DFT results

r2SCAN predicts that MoZr$_2$ (space group #227) has an energy above hull of 87 meV/atom, a cohesive energy of 5.65 eV/atom, a states at Fermi level of 0.89 per eV per atom, an unenhanced Sommerfeld coefficient of 6.33 mJ/(mol K²) and a density of 7.50 g/cm³. PBEsol+DMFT gives Y4Co3Zn (space group Pmm2) (-0.5% biaxial strain in the (010) plane) an electronic heat capacity coefficient γ of 37.688 mJ/(mol K²).